With r2SCAN meta-GGA, we obtain for Ca2Pd4Sn3Sb (calcium palladium tin antimonide) (P-4m2) an energy above the convex hull of 65 meV atom⁻¹, a cohesive energy of 3.98 eV per atom, a DOS at E_F of 0.42 per eV per atom, a γ_band of 9.9 mJ/(mol K²), a density of 7.25 g/cm3 and a formation energy E_f calculated with spin–orbit coupling (SOC) of -0.688 eV per atom. With r2SCAN meta-GGA, we obtain for Na3AgGe (sodium silver germanide) (Cmcm) an energy above the convex hull of 0.0 meV atom⁻¹, a cohesive energy of 2.12 eV per atom, a DOS at E_F of 0.12 per eV per atom, a γ_band of 1.40 mJ/(mol K²) and a density of 3.56 g/cm3. With r2SCAN meta-GGA, we obtain for Yb2FeS4 thiospinel an energy above the convex hull of 46 meV atom⁻¹, a cohesive energy of 4.56 eV per atom, a DOS at E_F of 1.01 per eV per atom, a γ_band of 16.59 mJ/(mol K²), a density of 5.53 g/cm3 and a formation energy E_f calculated with spin–orbit coupling (SOC) of -1.642 eV per atom. Calculations on the La-Au-Ga compound La2Au3Ga (Pmm2) with r2SCAN meta-GGA yield an energy above the convex hull of 0.0 meV atom⁻¹, a cohesive energy of 4.39 eV per atom, a DOS at E_F of 0.58 per eV per atom, a γ_band of 8.22 mJ/(mol K²), a density of 10.86 g/cm3 and a formation energy E_f calculated with spin–orbit coupling (SOC) of -0.918 eV per atom. Calculations on Pb2FeO5 (lead iron oxide) (Cmcm) with r2SCAN+U yield an energy above the convex hull of 130 meV atom⁻¹, a DOS at E_F of 0.27 per eV per atom, a γ_band of 5.12 mJ/(mol K²), a density of 7.64 g/cm3 and a formation energy E_f calculated with spin–orbit coupling (SOC) of -1.109 eV per atom. Calculations on AgRhIrO6 (silver rhodium iridium oxide) (P-31c) with r2SCAN meta-GGA yield an energy above the convex hull of 83 meV atom⁻¹, a cohesive energy of 4.22 eV per atom, a DOS at E_F of 0.58 per eV per atom, a γ_band of 12.33 mJ/(mol K²), a density of 7.81 g/cm3 and a formation energy E_f calculated with spin–orbit coupling (SOC) of -0.623 eV per atom. With r2SCAN meta-GGA, we obtain for LaAu2 (P6/mmm) an energy above the convex hull of 0.0 meV atom⁻¹, a cohesive energy of 4.48 eV per atom, a DOS at E_F of 0.72 per eV per atom, a γ_band of 5.10 mJ/(mol K²), a density of 12.13 g/cm3 and a formation energy E_f calculated with spin–orbit coupling (SOC) of -0.901 eV per atom. With r2SCAN meta-GGA, we obtain for BaCa3Rh (Pm-3m) an energy above the convex hull of 20 meV atom⁻¹, a cohesive energy of 2.97 eV per atom, a DOS at E_F of 0.52 per eV per atom, a γ_band of 6.15 mJ/(mol K²) and a density of 3.24 g/cm3. Calculations on MnGaAl (Amm2) with r2SCAN meta-GGA yield an energy above the convex hull of 59 meV atom⁻¹, a cohesive energy of 3.39 eV per atom, a DOS at E_F of 0.43 per eV per atom, a γ_band of 3.03 mJ/(mol K²) and a density of 5.16 g/cm3. Calculations on the Sr-Ru-Zn compound SrRuZn3 (Pm-3m) with r2SCAN meta-GGA yield an energy above the convex hull of 69 meV atom⁻¹, a cohesive energy of 2.63 eV per atom, a DOS at E_F of 0.35 per eV per atom, a γ_band of 4.15 mJ/(mol K²) and a density of 5.81 g/cm3. Calculations on Hf2Co21B6 (hafnium cobalt boride) (Fm-3m) with r2SCAN meta-GGA yield an energy above the convex hull of 44 meV atom⁻¹, a cohesive energy of 5.36 eV per atom, a DOS at E_F of 0.95 per eV per atom, a γ_band of 64.7 mJ/(mol K²), a density of 9.45 g/cm3 and a formation energy E_f calculated with spin–orbit coupling (SOC) of -0.219 eV per atom. Calculations on the Ca-Rh-Ga compound Ca2Rh3Ga5 (Ibam) with r2SCAN meta-GGA yield an energy above the convex hull of 1 meV atom⁻¹, a cohesive energy of 4.19 eV per atom, a DOS at E_F of 0.53 per eV per atom, a γ_band of 12.6 mJ/(mol K²) and a density of 6.81 g/cm3. Calculations on Rb3Ce2HgS6 (rubidium cerium mercury sulfide) (C2/m) with r2SCAN+rVV10 yield an energy above the convex hull of 45 meV atom⁻¹, a cohesive energy of 4.16 eV per atom, a DOS at E_F of 0.90 per eV per atom, a γ_band of 25.4 mJ/(mol K²), a density of 4.52 g/cm3 and a formation energy E_f calculated with spin–orbit coupling (SOC) of -1.626 eV per atom. With r2SCAN meta-GGA, we obtain for the La-Ga-Bi compound La6Ga2Bi (Immm) an energy above the convex hull of 66 meV atom⁻¹, a cohesive energy of 4.08 eV per atom, a DOS at E_F of 0.77 per eV per atom, a γ_band of 16.38 mJ/(mol K²), a density of 6.69 g/cm3 and a formation energy E_f calculated with spin–orbit coupling (SOC) of -0.565 eV per atom. Calculations on the La-Pd-Pt-Al compound La2Pd3PtAl2 (P3m1) with r2SCAN meta-GGA yield an energy above the convex hull of 17 meV atom⁻¹, a cohesive energy of 5.12 eV per atom, a DOS at E_F of 0.49 per eV per atom, a γ_band of 9.28 mJ/(mol K²), a density of 8.44 g/cm3 and a formation energy E_f calculated with spin–orbit coupling (SOC) of -0.980 eV per atom. With r2SCAN meta-GGA, we obtain for Y3Sn2 (P4/mbm) an energy above the convex hull of 79 meV atom⁻¹, a cohesive energy of 4.57 eV per atom, a DOS at E_F of 0.78 per eV per atom, a γ_band of 9.25 mJ/(mol K²), a density of 5.86 g/cm3 and a formation energy E_f calculated with spin–orbit coupling (SOC) of -0.799 eV per atom. Calculations on V4Mn5Si (P4/mmm) with r2SCAN meta-GGA yield an energy above the convex hull of 58 meV atom⁻¹, a cohesive energy of 4.20 eV per atom, a DOS at E_F of 0.38 per eV per atom, a γ_band of 9.1 mJ/(mol K²) and a density of 6.43 g/cm3. Calculations on the Ti-V-Co compound Ti4VCo5 (P4/mmm) with r2SCAN meta-GGA yield an energy above the convex hull of 3 meV atom⁻¹, a cohesive energy of 5.06 eV per atom, a DOS at E_F of 0.51 per eV per atom, a γ_band of 12.0 mJ/(mol K²) and a density of 6.82 g/cm3. With r2SCAN meta-GGA, we obtain for the Nb-V-Pt compound NbV2Pt9 (P4/mmm) an energy above the convex hull of 20 meV atom⁻¹, a cohesive energy of 6.15 eV per atom, a DOS at E_F of 0.54 per eV per atom, a γ_band of 15.4 mJ/(mol K²), a density of 17.79 g/cm3 and a formation energy E_f calculated with spin–orbit coupling (SOC) of -0.552 eV per atom. Calculations on Ba2NiRuO6 (barium nickel ruthenium oxide) (P63/mmc) with r2SCAN+U yield an energy above the convex hull of 55 meV atom⁻¹, a DOS at E_F of 0.30 per eV per atom, a γ_band of 7.0 mJ/(mol K²) and a density of 6.62 g/cm3. With r2SCAN meta-GGA, we obtain for the Sc-Rh-Zn-Ga compound ScRhZnGa (F-43m) an energy above the convex hull of 104 meV atom⁻¹, a cohesive energy of 4.12 eV per atom, a DOS at E_F of 0.33 per eV per atom, a γ_band of 3.12 mJ/(mol K²) and a density of 7.76 g/cm3. With r2SCAN meta-GGA, we obtain for the Y-Mg-Au compound YMgAu2 (Fm-3m) an energy above the convex hull of 9 meV atom⁻¹, a cohesive energy of 3.98 eV per atom, a DOS at E_F of 0.47 per eV per atom, a γ_band of 4.44 mJ/(mol K²), a density of 10.27 g/cm3 and a formation energy E_f calculated with spin–orbit coupling (SOC) of -0.828 eV per atom. Calculations on W3Ir2N (tungsten iridium nitride) (P4132) with r2SCAN meta-GGA yield an energy above the convex hull of 119 meV atom⁻¹, a cohesive energy of 7.40 eV per atom, a DOS at E_F of 0.72 per eV per atom, a γ_band of 10.20 mJ/(mol K²), a density of 19.82 g/cm3 and a formation energy E_f calculated with spin–orbit coupling (SOC) of -0.226 eV per atom. With r2SCAN meta-GGA, we obtain for Mn3Ni12Sb (manganese nickel antimonide) (P4/mmm) an energy above the convex hull of 12 meV atom⁻¹, a cohesive energy of 4.43 eV per atom, a DOS at E_F of 0.51 per eV per atom, a γ_band of 19.0 mJ/(mol K²), a density of 8.91 g/cm3 and a formation energy E_f calculated with spin–orbit coupling (SOC) of -0.171 eV per atom. Calculations on Na5RhO5 (sodium rhodium oxide) (C2/m) with r2SCAN meta-GGA yield an energy above the convex hull of 76 meV atom⁻¹, a cohesive energy of 3.59 eV per atom, a DOS at E_F of 0.31 per eV per atom, a γ_band of 8.0 mJ/(mol K²) and a density of 3.56 g/cm3. With r2SCAN meta-GGA, we obtain for NiPd5As4 (C2/m) an energy above the convex hull of 77 meV atom⁻¹, a cohesive energy of 3.96 eV per atom, a DOS at E_F of 0.37 per eV per atom, a γ_band of 8.8 mJ/(mol K²) and a density of 9.17 g/cm3. Calculations on LaY2Ag (P4/mmm) with r2SCAN meta-GGA yield an energy above the convex hull of 34 meV atom⁻¹, a cohesive energy of 3.89 eV per atom, a DOS at E_F of 1.21 per eV per atom, a γ_band of 11.40 mJ/(mol K²) and a density of 5.96 g/cm3. Calculations on the Rh-Pd-Sn compound RhPd2Sn4 (C2/m) with r2SCAN meta-GGA yield an energy above the convex hull of 67 meV atom⁻¹, a cohesive energy of 4.21 eV per atom, a DOS at E_F of 0.33 per eV per atom, a γ_band of 5.53 mJ/(mol K²), a density of 9.08 g/cm3 and a formation energy E_f calculated with spin–orbit coupling (SOC) of -0.390 eV per atom. With r2SCAN meta-GGA, we obtain for Nb5Ga2Sb (niobium gallium antimonide) (I4/mcm) an energy above the convex hull of 0.0 meV atom⁻¹, a cohesive energy of 5.48 eV per atom, a DOS at E_F of 0.21 per eV per atom, a γ_band of 4.00 mJ/(mol K²), a density of 8.53 g/cm3 and a formation energy E_f calculated with spin–orbit coupling (SOC) of -0.434 eV per atom. Calculations on La2Pd6Si (lanthanum palladium silicide) (R-3m) with r2SCAN meta-GGA yield an energy above the convex hull of 0.0 meV atom⁻¹, a cohesive energy of 5.02 eV per atom, a DOS at E_F of 0.39 per eV per atom, a γ_band of 8.28 mJ/(mol K²) and a density of 9.33 g/cm3. With r2SCAN+rVV10, we obtain for the Ba-Au-Bi compound Ba2AuBi3 (Pmm2) an energy above the convex hull of 98 meV atom⁻¹, a cohesive energy of 3.42 eV per atom, a DOS at E_F of 0.38 per eV per atom, a γ_band of 5.40 mJ/(mol K²), a density of 8.40 g/cm3 and a formation energy E_f calculated with spin–orbit coupling (SOC) of -0.766 eV per atom. With r2SCAN meta-GGA, we obtain for Yb2MgSi2 (ytterbium magnesium silicide) (P4/mbm) an energy above the convex hull of 17 meV atom⁻¹, a cohesive energy of 3.62 eV per atom, a DOS at E_F of 1.47 per eV per atom, a γ_band of 17.35 mJ/(mol K²), a density of 6.52 g/cm3 and a formation energy E_f calculated with spin–orbit coupling (SOC) of -0.629 eV per atom.